Calculated properties

At the r2SCAN+D4 level, InBi3S6 (R3m, No. 160) (biaxially strained by +4.5% in the (0001) plane) shows a computed VBM–CBM gap of 0.80 eV.

At the PBEsol+DMFT level, Sn3FeLa (I4mm, No. 107) shows a largest persistent d-electron local moment in the paramagnet of 0.379 μB, a largest equal-time local magnetic moment of any d shell of 1.757 μB and an effective mass enhancement of 1.358.

According to PBEsol, TlLiS (P3m1, No. 156) (+1.12% [0001]/[1-100] shear strain) has a static dielectric constant ε0 of 15.4.

According to r2SCAN+rVV10, C2H5N4O3PZn (P21/c) has an elastic constant C46 of 6.6 GPa.

At the r2SCAN level, In2ZnBa2 (C2/m, No. 12) shows a reflectance at 450 nm of 52 %, a reflectance at 550 nm of 49 %, a reflectance at 633 nm of 48 % and a reflectance at 650 nm of 48 %.

According to r2SCAN, ZnMgGe2O6 (C2/c, No. 15) has a computed VBM–CBM gap of 3.22 eV.

At the r2SCAN+rVV10 level, Bi2Hg (C2/c, No. 15) shows a DOS at EF with SOC of 0.41 per eV per atom.

According to r2SCAN, the (101) surface plane of SnHg2SiP4 (I-4, No. 82) (terminated by a half-occupied layer of P over Hg, P and Sn, from the bulk band edges) has a surface ionization potential (IP) of 4.87 eV.

At the r2SCAN level, Al4Zn3PtSr2 (P-4m2, No. 115) shows an average volume of strontium atoms by Bader partitioning of 18.9 Å³, an average volume of platinum atoms by Bader partitioning of 32.4 Å³, an average volume of zinc atoms by Bader partitioning of 24.4 Å³ and an average volume of aluminum atoms by Bader partitioning of 15.2 Å³.

According to r2SCAN, ReY2B6 (Pbam, No. 55) has a Vzz(Re) of 10.7 ×10²¹ V/m², a quadrupole asymmetry parameter for rhenium of 0.36, a Re NQCC (absolute value) of 501 MHz and a position of the highest-frequency peak in the rhenium NQR spectrum of 147 MHz.

At the r2SCAN level, Pd4LaAs3 (P4/mmm, No. 123) shows a ΔEf of -0.72 eV per atom.

According to r2SCAN, Cu4Ca5 (P21/c, No. 14) has a free-carrier plasma frequency of 2.90 eV, a square root of the mean-square Fermi velocity of 4.09 ×10⁵ m/s, a ρλ of 25.3 ×10⁻¹⁶ Ω m², a lowest plasma frequency ωp of 2.79 eV, a Drude plasma energy (maximum over directions) of 3.10 eV and a ρ × λ (best axis) of 22.6 ×10⁻¹⁶ Ω m².

At the r2SCAN level, PdYSrSe3 (Cmcm, No. 63) shows an average volume of strontium atoms by Bader partitioning of 19.4 Å³, an average volume of yttrium atoms by Bader partitioning of 14.9 Å³, an average volume of palladium atoms by Bader partitioning of 20.4 Å³ and an average volume of selenium atoms by Bader partitioning of 31.3 Å³.

At the HSE06 level, WPaRbO6 (Imma, No. 74) shows a computed smallest direct band-gap energy Eg,dir of 3.37 eV, a computed band gap including spin-orbit coupling of 3.11 eV and a computed minimum direct band gap with spin-orbit coupling of 3.11 eV.

According to r2SCAN, Cu2SiS3 (Cmc21) (-3% biaxial strain in the (001) plane, other dimensions held) has an E_strain of 21.90 meV/atom and an average of the two in-plane principal stresses (tension taken as positive) of -7.150 GPa.

At the r2SCAN with the coupling to phonons level, Zn3Rh2 (I4/mmm, No. 139) (spin-orbit: if heavy) shows an electronic heat capacity coefficient calculated with r2SCAN, after any correction for spin-orbit interaction of 4.78 mJ/(mol K²).

According to HSEsol, Mg5AgLa (P4/mmm, No. 123) has a bulk modulus K of 41 GPa.

According to r2SCAN+rVV10, amorphous Hf65Si35 oxynitride with 50% N (remark: a learned potential made the glass) has a dens. of 7.74 g/cm^3.

At the r2SCAN+rVV10 level, Zn2SiTe4 (I-4, No. 82) shows a bulk modulus K of 40 GPa.

At the r2SCAN+rVV10 level, CsHg2Br5 (P21/m) shows a min. optical phonon freq. (Γ point) of 17 cm⁻¹ and a highest optical phonon frequency for q → 0 including the nonanalytic term of 254 cm⁻¹.

At the r2SCAN level, Ag2ZnF4 (Pbam) shows a shear modulus G of 18.6 GPa, a Young's modulus E of 51.2 GPa, a Poisson ratio of 0.38, a mass per unit volume of 6.46 g/cm^3, a bulk modulus of 58.4 GPa and a universal anisotropy factor AU of 1.0.

At the r2SCAN level, AuY3N (Pm-3m, No. 221) shows an average volume of yttrium atoms by Bader partitioning of 16.4 Å³, an average volume of gold atoms by Bader partitioning of 42.3 Å³ and an average volume of nitrogen atoms by Bader partitioning of 15.2 Å³.

At the r2SCAN level, Ti5Si4 (P41212, No. 92) shows a PDOS(EF) of titanium 3d orbitals per eV per atom of Ti of 0.94 and a PDOS(EF) of silicon 3p orbitals per eV per atom of Si of 0.093.

At the r2SCAN+rVV10 level, BaK2I4 (C2/m, No. 12) shows a hole effective mass at 3° from the a axis of 1.5 m_0, a hole eff. mass (b direction) of 7.8 m_0 and a mh at 3° to the (001) plane normal of 25 m_0.